compound  space group  method  result
SrLaSe₂F  P4/nmm  r²SCAN+rVV10  calculated bandgap energy 0.40 eV
NaNpO₂(OH)₂  P2₁2₁2₁  r²SCAN  distance to the convex hull 0.0 meV/atom; E_coh 4.94 eV atom⁻¹; crystal density 6.03 g/cm³; formation enthalpy with spin-orbit coupling -2.267 eV atom⁻¹
K₂AcPuSe₄  P2/m  r²SCAN+rVV10  distance to the convex hull 12 meV/atom; E_coh 4.48 eV atom⁻¹; crystal density 5.61 g/cm³; formation enthalpy with spin-orbit coupling -1.942 eV atom⁻¹
zinc germanium nitride (010)/tribarium silicate (110)  -  r²SCAN+rVV10  ideal work of separation (W_sep) 1.89 J/m2; d_min (film–substrate) 1.84 Å; interface dipole Δ 3.50 eV